Simulation summary

Calculations on Al1 In1 S3 in No. 160 with r²SCAN+rVV10 yield a cell volume (hexagonal axes) of 322.2 Å³, a number of formula units Z of 3 and a volume per atom of 21.48 Å³.